LAK predicts that bcc Na has a longitudinal speed of sound of 3.32 km/s and a transverse speed of sound of 1.86 km/s. Experiment gives it a longitudinal speed of sound of 3310 m/s (bcc) and a transverse speed of sound of 1620 m/s. r2SCAN+D3 gives fcc Cu a longitudinal speed of sound of 5.25 km/s, a transverse speed of sound of 2.58 km/s and a Debye temperature of 378 K. In experiments on it, the longitudinal speed of sound is 4760 m/s (298 K, annealed), the transverse speed of sound is 2.26 km/s (polycrystal, 293 K) and the Debye temperature is 344 K (calorimetric, limit T to 0 K). r2SCAN predicts that Li2MoO4 (R-3) has a longitudinal speed of sound of 4.93 km/s, a transverse speed of sound of 2.48 km/s and a Debye temperature of 344 K. r2SCAN+rVV10 gives amorphous boron aluminum oxide (B0.6Al0.4O1.5) (remark: a learned potential made the glass) a longitudinal speed of sound of 5.84 km/s and a transverse speed of sound of 3.31 km/s.